{"formula": "Ti2TaNb5", "sg": "I4/mmm", "xc": "DFT-r2SCAN", "net spin moment [μB/atom]": 0.00}
{"formula": "Ga₂SeTe₂", "sg": "Imm2, no. 44", "case": "at 2 GPa", "xc": "DFT-PBEsol", "lowest optical-branch frequency at the BZ center (negative for an imaginary mode) [cm^-1]": 45.23, "average lattice thermal conductivity at room temperature [W m-1 K-1]": 3.240, "κl,avg (300 K, no isotope scattering) [W m-1 K-1]": 3.298}